Computed values

| Crystal | Space group | Method | Energy of mixing from Y2Sc2InN5 and Lu2Sc2InN5 in the C2 structure [meV/atom] |
|---|---|---|---|
| In2Lu3N10Sc4Y | No. 5 | hybrid DFT (HSE06) | -2.195 |